When Br4 Li1 Ni1 (space group I-4) is calculated with hybrid DFT (HSE06) (remark: not the ground state), the lowest zone-centre optic mode frequency (negative when imaginary) is 30.72 cm-1. When La2Hf2O7 (space group C2/m) is calculated with DFT-PBEsol, the lowest zone-centre optic mode frequency (negative when imaginary) is 74.20 cm-1. When ordered Zn0.2Cd0.8S0.4Se0.6 (space group R3m) is calculated with hybrid DFT (HSE06), the lowest zone-centre optic mode frequency (negative when imaginary) is 27.27 cm-1. When Ta2CO (space group P3m1) is calculated with HSE03, the lowest zone-centre optic mode frequency (negative when imaginary) is 108.5 cm-1. When ordered Mg0.5Zn0.5S0.75Te0.25 (space group Amm2) (at 4 GPa) is calculated with DFT-PBEsol, the lowest zone-centre optic mode frequency (negative when imaginary) is 35.73 cm-1. We ran DFT-PBEsol on Si1 Ti2 Zn1 (space group P4/mmm) and found that its lowest zone-centre optic mode frequency (negative when imaginary) is 137.6 cm-1, its phonon-limited in-plane resistivity ρab at room temperature is 13.10 μΩ-cm, its c-axis ρe-ph at room temperature is 51.69 μΩ-cm, its dimensionless electron–phonon coupling λel-ph is 0.328 and its conduction-electron mean free path at room temperature is 6.122 nm. When Pb3 Se3 Sn1 Te1 (space group R3m) is calculated with DFT-PBEsol, the lowest zone-centre optic mode frequency (negative when imaginary) is 35.99 cm-1. When C1 N4 Si2 (space group Aea2) (-1.2% uniaxial strain along [100]) is calculated with DFT (r2SCAN), the lowest zone-centre optic mode frequency (negative when imaginary) is 98.44 cm-1.